Computed values

Task: estimate the r²SCAN + SOC result for p-type conduction in calcite-type magnesium carbonate.
Answer: thermopower S with 1e+18 carriers/cm³ at 600 K 886 μV K⁻¹, thermopower S with 1e+19 carriers/cm³ at 600 K 687 μV K⁻¹, thermopower S with 1e+20 carriers/cm³ at 600 K 489 μV K⁻¹ and thermopower S with 1e+21 carriers/cm³ at 600 K 290 μV K⁻¹

Task: estimate the v2-sregTM result for SnTe8TiZr2 [C2/m, no. 12].
Answer: near-Fermi-level density of states (DOS, window half-width ≈ 0.4 eV) 0.412 states/eV per atom